Simulation summary

r2SCAN gives a (110) slab of Zr₄N (about 11 Å thick, with Sn for the outermost Zr) a density of states within about 0.2 eV of the Fermi energy of 0.486 states/eV per atom.
GAM predicts that TiSi₃TaC₅ (space group #156) has a density of states within about 0.2 eV of the Fermi energy of 0.291 states/eV per atom.
PBEsol gives Sn₂Ag₃Pd₃ (space group #187) a density of states within about 0.2 eV of the Fermi energy of 0.431 states/eV per atom, a modulus of rigidity (Hill average) of 36.05 GPa, a polycrystalline Young's modulus (Hill) of 99.49 GPa, an elastic constant C11 of 179.6 GPa, an elastic constant C12 of 113.8 GPa and an elastic constant C13 of 110.8 GPa.
r2SCAN-L gives SnNbSeTe₃ (space group #156) a density of states within about 0.2 eV of the Fermi energy of 0.837 states/eV per atom.
r2SCAN predicts that NbTiC (space group #160) has a density of states within about 0.2 eV of the Fermi energy of 0.700 states/eV per atom, a mean Fermi velocity ⟨vF⟩ of 3.483 10⁵ m/s, a direction-averaged Drude plasma frequency of 4.456 eV, an in-plane Drude plasma frequency of 4.229 eV, a c-axis Drude plasma frequency of 4.880 eV and a (ρλ)_avg over directions of 10.28 10⁻¹⁶ Ω m².
SCAN gives Fe₂SrC₂ (space group #139) a density of states within about 0.2 eV of the Fermi energy of 0.545 states/eV per atom.
PBEsol gives Nb₂Zr₂CN₃ (space group #99) a density of states within about 0.2 eV of the Fermi energy of 0.344 states/eV per atom.
PBEsol predicts that B5N2PAs2 (space group R3m) has a density of states within about 0.2 eV of the Fermi energy of 0.057 states/eV per atom.
rVV10 gives Cr₃VB₂ (space group #42) (+1.6% uniaxial strain along [001]) a density of states within about 0.2 eV of the Fermi energy of 0.872 states/eV per atom, a strain energy per atom of 3.066 meV atom⁻¹ and a tension-positive uniaxial stress of 6.425 GPa.
PBEsol predicts that CuMoTi₂ (space group #225) has a density of states within about 0.2 eV of the Fermi energy of 0.787 states/eV per atom, a mean Fermi velocity ⟨vF⟩ of 3.672 10⁵ m/s, a modulus of rigidity (Hill average) of 66.93 GPa, a polycrystalline Young's modulus (Hill) of 177.5 GPa, an elastic constant C11 of 240.4 GPa and an elastic constant C12 of 134.9 GPa.
optB88-vdW gives MoP (space group P-6m2) (+1.5% biaxial strain in the (0001) plane) a density of states within about 0.2 eV of the Fermi energy of 0.466 states/eV per atom, a mean Fermi velocity ⟨vF⟩ of 5.369 10⁵ m/s, a direction-averaged Drude plasma frequency of 5.127 eV, an in-plane Drude plasma frequency of 4.887 eV, a c-axis Drude plasma frequency of 5.575 eV and a (ρλ)_avg over directions of 11.44 10⁻¹⁶ Ω m².
SCAN+rVV10 predicts that NbS (space group #109) has a density of states within about 0.2 eV of the Fermi energy of 0.526 states/eV per atom and a mean Fermi velocity ⟨vF⟩ of 4.856 10⁵ m/s.